Cu2OF3 (P-1) was studied in r2SCAN, where its theoretical energy gap equals 0.19 eV.
alpha-cadmium chromate was studied in HSE06, where its theoretical energy gap equals 3.50 eV.
Within mBJ, NaNCO (R3m, No. 160) ((0001) biaxial strain, ε∥ = +1.5%, ε⊥ = 0) is found to have a theoretical energy gap of 7.57 eV.
zinc-blende CdSe (F-43m) (-1% biaxial strain in the (001) plane) was studied in HSEsol, where its theoretical energy gap equals 1.43 eV. As measured, unstrained CdSe (sphalerite, F-43m) has a band gap of 1.7 eV (300 K, direct).
Within HSE06@PBE, Ge3Si3N8 (Pm, No. 6) ((010)-plane biaxial strain: -0.8%) is found to have a theoretical energy gap of 4.95 eV.
A free-standing 2D crystal of ZrAsBr was studied in PBE0@PBE, where its theoretical energy gap equals 3.01 eV.
Within HSE06@PBE, BN (boron nitride) (F-43m, No. 216) ((001) biaxial strain, ε∥ = -4.5%, ε⊥ = 0) is found to have a theoretical energy gap of 5.52 eV. Experimentally, unstrained BN (zincblende, F-43m) has a band gap of 6.4 eV (300 K, indirect).
Li3BaMg (I4mm, No. 107) was studied in r2SCAN, where its theoretical energy gap equals 0.00 eV.
Pb4SnSe5 (R-3m, No. 166) was studied in HSE06, where its theoretical energy gap equals 0.47 eV.
Within PBE, tetragonal strontium carbide (I4/mmm, No. 139) (-1% uniaxial deformation along [110]) is found to have a theoretical energy gap of 1.66 eV.
defect chalcopyrite ZnGa2Te4 (I-4) was studied in PBEsol, where its theoretical energy gap equals 0.93 eV. Measurements on ZnGa2Te4 (I-4) find a band gap of 1.35 eV (defect chalcopyrite, 298 K, structure uncertain).
Within HSE06@PBE, GaAlBP3 (P3m1, No. 156) is found to have a theoretical energy gap of 1.61 eV.